| formula | symmetry | functional | result |
|---|---|---|---|
| Nb12Al3Sb | #47 | r²SCAN | CIELAB lightness L* 80; a* 1; color parameter b* 2; chroma C* 3 |
| BaMg2PtAg | #107 | r²SCAN | CIELAB lightness L* 84; a* 0.00; color parameter b* 10; chroma C* 10 |
| HfTiSn | #189 | r²SCAN | CIELAB lightness L* 72; a* 11; color parameter b* -1; chroma C* 11 |
| Mo5Rh6Pd | #71 | r²SCAN | CIELAB lightness L* 86; a* 1; color parameter b* 1; chroma C* 1 |
| LaScZn2In2 | #156 | r²SCAN | CIELAB lightness L* 78; a* -1; color parameter b* 3; chroma C* 3 |
| Y2Ni4Zn5 | #69 | r²SCAN | CIELAB lightness L* 77; a* 4; color parameter b* -2; chroma C* 4 |
| Ca2ZnIn | #225 | r²SCAN | CIELAB lightness L* 78; a* 3; color parameter b* -7; chroma C* 8 |
| Mg3RhAu2 | P4/mmm | r²SCAN | CIELAB lightness L* 88; a* 3; color parameter b* 6; chroma C* 7 |
| Hf2MoGa | #123 | r²SCAN | CIELAB lightness L* 77; a* 1; color parameter b* 2; chroma C* 2 |
| PdGa8 | #139 | r²SCAN | CIELAB lightness L* 95; a* 0.00; color parameter b* 0.00; chroma C* 0.00 |
| SrPt3Si | #12 | r²SCAN | CIELAB lightness L* 78; a* 0.00; color parameter b* 5; chroma C* 5 |
| CaNi6Cu6 | #71 | r²SCAN | CIELAB lightness L* 80; a* 0.00; color parameter b* 4; chroma C* 4 |
| Sc5P4Se | #87 | r²SCAN | CIELAB lightness L* 68; a* -2; color parameter b* 0.00; chroma C* 2 |
| TaFeNi2 | #123 | r²SCAN | CIELAB lightness L* 82; a* -2; color parameter b* 2; chroma C* 3 |
| Ti2MnFe | P4/mmm | r²SCAN | CIELAB lightness L* 78; a* 0.00; color parameter b* -1; chroma C* 1 |
| LaRhAs | #194 | r²SCAN | CIELAB lightness L* 69; a* 15; color parameter b* -6; chroma C* 16 |
| Ba2Pd2Pt | #71 | r²SCAN | CIELAB lightness L* 72; a* 1; color parameter b* -3; chroma C* 3 |
| Ba3Zn4Ga4 | #71 | r²SCAN | CIELAB lightness L* 75; a* 3; color parameter b* 2; chroma C* 4 |
| Ca3Au8Al3 | #12 | r²SCAN | CIELAB lightness L* 85; a* 1; color parameter b* 4; chroma C* 5 |
| TbRe2SiC | #63 | r²SCAN | CIELAB lightness L* 78; a* -3; color parameter b* 10; chroma C* 10 |
| Y2AgS | Cmcm | r²SCAN | CIELAB lightness L* 78; a* 2; color parameter b* 26; chroma C* 26 |
| DyHg | #221 | r²SCAN | CIELAB lightness L* 75; a* 1; color parameter b* -3; chroma C* 3 |
| NdAu2Al2 | #129 | r²SCAN | CIELAB lightness L* 75; a* 6; color parameter b* 7; chroma C* 9 |
| L12 MnPd3 | Pm-3m | r²SCAN | CIELAB lightness L* 82; a* -4; color parameter b* 0.00; chroma C* 4 |
| Sc8C3O | #166 | r²SCAN | CIELAB lightness L* 64; a* 9; color parameter b* 6; chroma C* 11 |
| Ni3Sb2Se2 | #12 | r²SCAN | CIELAB lightness L* 81; a* 0.00; color parameter b* 7; chroma C* 7 |
| Hf2MnSi2 | #127 | r²SCAN | CIELAB lightness L* 74; a* 3; color parameter b* 3; chroma C* 4 |
| NbPtZn | Immm | r²SCAN | CIELAB lightness L* 82; a* 1; color parameter b* 3; chroma C* 3 |
| B19 Mg0.5Cd0.5 | - | r²SCAN | CIELAB lightness L* 94; a* -1; color parameter b* 1; chroma C* 2 |
| Sc5ZrGa6 | Cmmm | r²SCAN | CIELAB lightness L* 81; a* 0.00; color parameter b* 3; chroma C* 3 |
| FeCo4 | #139 | r²SCAN | CIELAB lightness L* 76; a* -1; color parameter b* -3; chroma C* 3 |
| Pt3Ge2 | #62 | r²SCAN | CIELAB lightness L* 78; a* 1; chroma C* 3 |